Calculated properties

DFT-HSE06 gives Ni4Cu3 (space group I4/mmm) (on the lattice of Zn4Cu3) (remark: doubtful: it relaxed to a cell whose proportions differ from the given one's by over 8%) a calculated Eg of 0.00 eV.
TM predicts that a neutral missing platinum atom (site 3 of 5) in Pt12AgZn3 (space group P4/mmm) (32-atom host supercell, chemical potentials taken from the elemental phases) (remark: doubtful: it includes the strain energy of another functional's geometry) has a defect formation enthalpy ΔHf of 1.85 eV.
DFT-PBEsol gives CGe2Si5 (space group P3m1) a min. optical phonon freq. at Γ (imag. as negative) of 69.19 cm^-1.
DFT-r2SCAN gives Fe2Ir3Zn (space group P4/mmm) a size of the spin moment per iron atom with spin-orbit interaction included of 3.44 Bohr magnetons and a spin contribution to the total magnetic moment with SOC of 9.17 μB per formula unit.
DFT (LDA) predicts that a neutral Se vacancy (next to 2 Hf and 1 Sn) in a sheet of HfSn2S2Se4 (27-atom cell) has an ionisation energy of 6.07 eV.
DFT-r2SCAN gives Zn4H2SCl4 (space group Cmc2_1) a bulk elastic modulus of 23 GPa.
r2SCAN + spin-orbit coupling predicts that free carriers (electrons) in Ag2MgScF7 (space group Imm2) has a Seebeck coefficient (1e+18 cm⁻³ doping, 300 K) of -429 μV K⁻¹, a Seebeck coefficient (1e+19 cm⁻³ doping, 300 K) of -237 μV K⁻¹ and a Seebeck coefficient (1e+20 cm⁻³ doping, 300 K) of -82 μV K⁻¹.
DFT-r2SCAN predicts that LaNiZn (space group C2/m) has a wavelength of the dip in reflectivity of 510 nm and a reflectance at the dip minimum of 50 %.
r2SCAN + spin-orbit coupling gives holes in YPd2Bi (space group Fm-3m) (remark: The undoped crystal's own electrons and holes change the coefficient by 10 μV/K or more up to 10²¹ per cm³ at 300 K, up to 10²¹ at 600 K and up to 10²¹ at 900 K, and the second set's often at heavier doping and lower temperature too. Those values hang on the overlap, and on giving electrons and holes the same relaxation time. HSE06 gives these bands no gap) a Seebeck coefficient (1e+18 cm⁻³ doping, 900 K) of 2 μV K⁻¹, a Seebeck coefficient (1e+19 cm⁻³ doping, 900 K) of 2 μV K⁻¹, a Seebeck coefficient (1e+20 cm⁻³ doping, 900 K) of 4 μV K⁻¹ and a Seebeck coefficient (1e+21 cm⁻³ doping, 900 K) of 18 μV K⁻¹.
DFT-r2SCAN predicts that α-Sn2P2O7 (space group P21/c) has a Pugh's ratio B/G of 1.07, a vl of 3.80 km/s, a transverse speed of sound of 2.45 km/s, a vm of 2.69 km/s, a ΘD of 322 K and an amorphous limit of the lattice thermal conductivity of 0.78 W/(m K).
r2SCAN+rVV10 gives InSb4Te7 (space group P-3m1) a PDOS(EF) of indium 5s orbitals per eV per atom of In of 0.67, a PDOS(EF) of indium 5p orbitals per eV per atom of In of 0.025, a PDOS(EF) of antimony 5s orbitals per eV per atom of Sb of 0.041, a PDOS(EF) of antimony 5p orbitals per eV per atom of Sb of 0.11, a PDOS(EF) of tellurium 5s orbitals per eV per atom of Te of 0.006 and a PDOS(EF) of tellurium 5p orbitals per eV per atom of Te of 0.23.
r2SCAN+rVV10 gives rutile iridium oxide (100)/orthorhombic calcium zirconate (100) a closest atomic contact across the interface of 1.96 Å and an interface dipole potential of 2.14 eV.
DFT (LDA) gives Rb2InLaI6 (space group R3) (pressurized to 1 GPa) a min. optical phonon freq. at Γ (imag. as negative) of 28.45 cm^-1.
DFT-r2SCAN predicts that HfNb2C2(0001) surface (space group R3m) has a surface energy γ of 2.33 J/m2.
r2SCAN + spin-orbit coupling gives free carriers (electrons) in BaZnGe (space group P6_3/mmc) (remark: The undoped crystal's own electrons and holes change the coefficient by 10 μV/K or more up to 10²¹ per cm³ at 300 K, up to 10²¹ at 600 K and up to 10²¹ at 900 K, and the second set's often at heavier doping and lower temperature too. Those values hang on the overlap, and on giving electrons and holes the same relaxation time. r2SCAN can close a real gap. HSE06 gives these bands no gap) a Seebeck coefficient (1e+18 cm⁻³ doping, 900 K) of -1 μV K⁻¹, a Seebeck coefficient (1e+20 cm⁻³ doping, 900 K) of -3 μV K⁻¹ and a Seebeck coefficient (1e+21 cm⁻³ doping, 900 K) of -18 μV K⁻¹.
DFT-r2SCAN predicts that TiZn4 (space group Imma) has a real part ε1 of the complex permittivity for 633 nm light of -0.58 and an Im(ε) at 633 nm of 18.
DFT-HSE06 predicts that C11H13N5O4S (space group P-1) has a calculated Eg of 3.96 eV.
DFT-r2SCAN predicts that NiRhVS4 (space group Imma) has a PDOS(EF) of nickel 3d orbitals per eV per atom of Ni of 1.04, a PDOS(EF) of rhodium 4d orbitals per eV per atom of Rh of 0.52, a PDOS(EF) of vanadium 3d orbitals per eV per atom of V of 0.86 and a PDOS(EF) of sulfur 3p orbitals per eV per atom of S of 0.31.
DFT-PBEsol gives Rb2TiBr2Cl4 (space group I4/mmm) a formation energy per atom of -1.81 eV atom⁻¹.
DFT-HSE06 gives C32H22F10N2O6 (space group P-1) a calculated Eg (direct) of 3.57 eV and a calculated Eg (with SOC) of 3.54 eV.
SOGGA predicts that Co2Ni3Al3 (space group P4/mmm) (remark: doubtful: it includes the strain energy of another functional's geometry) has a formation energy per atom of -0.40 eV atom⁻¹.
r2SCAN with HSE06 band edges gives diamond(110) contacted by BePd (remark: this method failed its lab check) an electron barrier height of 4.35 eV and a hole barrier height of 0.95 eV.
r2SCAN shifted to the HSE06 gap + spin-orbit coupling predicts that Ba6AuP3 (space group P2_1/m) has a calculated onset energy in excess of the band gap Eg of 0.09 eV, an E_onset (direct absorption, α = 10/μm) of 0.49 eV, a linear absorption coefficient (direct transitions, 589 nm) of 21 per μm and a theoretical maximum power conversion efficiency of a 0.5 μm thick solar cell from direct absorption of 2.8 %.
DFT-r2SCAN gives TiIrO4 (space group Cmmm) a volume per atom of 10.6 Å³ per atom.
DD-RSH-CAM predicts that an interstitial hydrogen atom in CaMgSe2 (space group R-3m) has an ε(+/−) − Ev of 2.07 eV and an Ec − ε(+/−) of 1.86 eV.
DFT-PBEsol gives Pb2CoZnO2Se2 (space group P3m1) (remark: not the ground state) a magnetic moment per atom of 0.35 μB per atom.
DFT-r2SCAN gives the (11-26) surface of TmIn(BO3)2 (space group R-3) (remark: perhaps lowered by a distortion) a surface energy γ of 1.16 J/m2.
DFT-r2SCAN predicts that FePd3 (space group P63/mmc) has an average Fe Bader charge of 0.85 e and an average Pd Bader charge of -0.28 e.
DFT-r2SCAN predicts that monazite-type LaAsO4 has a magnitude of CQ(As) of 26.5 MHz and an As NQR frequency ν_NQR (highest line) of 13.7 MHz.
DFT-r2SCAN predicts that the (13-3) surface of MgZn2Te3 (space group Cc) has a surface energy γ of 0.33 J/m2.
AFQMC on cohesion (against r2SCAN) predicts that ZnZrN2 (space group I4_1/amd) has a cohesive energy correction ΔE_coh from AFQMC of 0.10 eV atom⁻¹.
DFT-r2SCAN gives HfTiAs (space group I4/mmm) (1/1 superlattice) a formation energy per atom of -0.71 eV atom⁻¹.